When Al3P2Sb (I-4m2, #119) is calculated with PET-OMat-S (machine-learned potential), the volume is 23.7 Å³/atom.
We ran r²SCAN+U on K3Cr4F12 (Pm, #6) and found that its volumetric mass density is 3.35 g cm⁻³ and its energy relative to the most stable decomposition products is 28 meV per atom.
When CeThN2Te (Cmmm, #65) is calculated with r²SCAN, the volumetric mass density is 8.20 g cm⁻³, the energy relative to the most stable decomposition products is 3 meV per atom and the atomization energy per atom is 6.29 eV/atom.
We ran r²SCAN on Ca6La6O3(BO3)8 (Cm, #8) and found that its volumetric mass density is 4.54 g cm⁻³, its energy relative to the most stable decomposition products is 25 meV per atom and its atomization energy per atom is 6.72 eV/atom.
When Ca5Si2N6 (C2/m, #12) is calculated with a fit to the RPA's screening (on r²SCAN's bands), the screening parameter μ is 1.36 Å⁻¹.
We ran GGA-PBEsol on Pt7Si4 (Imm2) (-0.5% biaxial strain in the (100) plane) and found that its a-axis lattice constant is 3.754 angstrom, its b-axis length is 11.93 angstrom, its cell length c is 7.090 angstrom, its volumetric mass density is 15.46 g cm⁻³, its avg. NN distance r_NN is 2.418 angstrom and its minimum first-shell coordination distance d_min of Pt is 2.349 angstrom.
When RbHgF3 (Pm-3m, #221) is calculated with GGA-PBE, the bulk modulus is 50 GPa.
When Hf2CN (P4/mmm, #123) is calculated with GGA-PBE (remark: doubtful: it includes the strain energy of another functional's geometry), the mixing energy relative to HfC and HfN in the Fm-3m structure is -67.29 meV per atom.